Simulation summary

Task: estimate the DFT (PBE) result for SrAlGe (space group P6̄m2).
Answer: unit cell volume 77.25 Å³ and number of formula units Z 1

Q: What does r2SCAN meta-GGA give for BeB₂C₂ (space group P3m1)?
A: The unit-cell volume is 40.35 Å³ and the number of formula units Z is 1.

Q: What does SevenNet-l3i5 (machine-learned potential) give for MgLa₂WO₆ (space group R3̄)?
A: The unit cell volume (hexagonal axes, Z = 3) is 392.6 Å³ and the volume per atom is 13.09 Å³.

Task: estimate the PBE+D3 result for Ni2TiIn (space group Fm-3m).
Answer: conventional cell volume (Z = 4) 221.4 Å³ and volume per atom 13.84 Å³

Q: What does DFT-LDA give for Al₃PSb₂ (space group Imm2)?
A: The conventional cell volume is 303.2 Å³, the number of atoms in the cell is 12 and the volume per atom is 25.27 Å³.

Q: What does RPBE give for Si₃As₄ (space group P4̄3m)?
A: The volume of the unit cell (7 atoms) is 159.3 Å³.

Q: What does rev-vdW-DF2 give for ScSCl (space group Pmmn)?
A: The unit cell volume (6 atoms) is 137.7 Å³.

Task: estimate the MACE-MPA-0 (machine-learned potential) result for Ni₂PI (space group Pmn2₁).
Answer: unit cell volume (8 atoms) 151.8 Å³ and volume per atom 18.98 Å³

Task: estimate the SevenNet-0 (machine-learned potential) result for MgY2SiN4 (space group I-42m).
Answer: volume of the conventional unit cell 238.5 Å³, number of atoms in the cell 16 and volume per atom 14.91 Å³

Q: What does DFT (PBEsol) give for TaRu₂CrN₄ (space group R3m)?
A: The conventional cell volume (hexagonal axes, 24 atoms) is 233.2 Å³.

Q: What does DFT (PBEsol) give for CuCNS (space group P63mc)?
A: The unit cell volume is 133.2 Å³ and the number of atoms in the cell is 8.

Q: What does BEEF-vdW give for TiW (space group Fd3̄m)?
A: The unit-cell volume is 259.5 Å³, the number of formula units Z is 8 and the volume per atom is 16.22 Å³.

Task: estimate the r2SCAN meta-GGA result for Ra₂LaPaO₆ (space group C2/m).
Answer: unit cell volume (Z = 2) 370.0 Å³ and volume per atom 18.50 Å³

Q: What does r2SCAN meta-GGA give for TiAs (space group Fm3̄m)?
A: The cell volume (8 atoms) is 138.5 Å³.

Task: estimate the r2SCANh result for Mg₁₈Hg₁₇ZnS₃₆ (space group C2).
Answer: conventional cell volume 3447 Å³ and number of atoms in the cell 144

Task: estimate the r2SCAN+rVV10 result for PbSn₂SeI₄ (space group I4/mcm).
Answer: cell volume V (Z = 4) 1055 Å³

Q: What does DFT (PBE) give for Sn₃SiS₈ (space group Pmmm)?
A: The volume of the conventional unit cell is 274.2 Å³ and the number of formula units Z is 1.

Q: What does DFT (PBE) give for Be (space group P6₃/mmc)?
A: The unit cell volume is 15.83 Å³ and the number of atoms in the cell is 2.

Task: estimate the DFT (PBEsol) result for C40 TaGe₂ (space group P6₄22).
Answer: unit cell volume (9 atoms) 142.3 Å³

Q: What does r2SCAN+U give for ilmenite-type ZnMnO₃?
A: The conventional cell volume (hexagonal axes) is 293.1 Å³ and the number of atoms in the cell is 30.

Q: What does r2SCAN meta-GGA give for IrSi (space group P2₁3)?
A: The unit-cell volume is 106.5 Å³ and the number of formula units Z is 4.

Q: What does r2SCAN+rVV10 give for Mg5SeS4 (space group I4/mmm)?
A: The cell volume V is 361.0 Å³ and the number of atoms in the cell is 20.

Q: What does r2SCAN meta-GGA give for La2ScAlO6 (space group I4/m)?
A: The volume of the unit cell is 240.4 Å³ and the number of formula units Z is 2.

Task: estimate the r2SCAN+D3(BJ) result for In3PSb2 (space group Imm2).
Answer: cell volume (12 atoms) 375.0 Å³